Simulation summary

| Formula | Space group | Functional | Result |
|---|---|---|---|
| monoclinic Ge1 Sn7 Te8 | Cm | rev-vdW-DF2 | conventional cell volume (32 atoms) 1012 Å³ |
| cubic Ag1 Sb3 | Pm-3m | PET-MAD-S 1.6 (machine-learned potential) | unit-cell volume (Z = 1) 100.4 Å³ |
| cubic N4 Ti3 V1 | Pm-3m | SevenNet-l3i5 (machine-learned potential) | unit cell volume 75.68 Å³; number of formula units Z 1 |
| cubic Fe1 Te1 V1 | F-43m | GGA-PBEsol | cell volume (Z = 4) 189.4 Å³ |
| Sc4Ru3Ga | R-3m | r²SCAN | volume of the conventional unit cell (hexagonal axes) 402.6 Å³; number of atoms in the cell 24; volume per atom 16.77 Å³ |
| tetragonal Cu1 Ni1 Sn4 | P4/mmm | r²SCAN | volume of the unit cell (Z = 1) 126.6 Å³; volume per atom 21.11 Å³ |
| orthorhombic B1 Co2 Ni4 | Pbcm | r²SCAN | conventional cell volume 277.8 Å³; number of atoms in the cell 28 |
| hexagonal Mn6 Sc1 Sn6 | P6/mmm | r²SCAN | conventional cell volume (13 atoms) 243.5 Å³ |